Simulation summary

We ran DFT-LDA on Ag2CdO4 (space group I41/a) and found that its volume of the unit cell is 336.2 Å³, its number of atoms in the cell is 28 and its volume per atom is 12.01 Å³.
When CsRb2I3 (space group P-3m1) is calculated with rSCAN, the unit cell volume (Z = 1) is 321.5 Å³.
We ran HSE06+D3(BJ) on Bi3SbSe2Te4 (space group Pm) and found that its cell volume V (10 atoms) is 301.0 Å³ and its volume per atom is 30.10 Å³.
When NdCr19O48 (space group R3) is calculated with r2SCAN+U, the cell volume (hexagonal axes, Z = 3) is 3031 Å³ and the volume per atom is 14.86 Å³.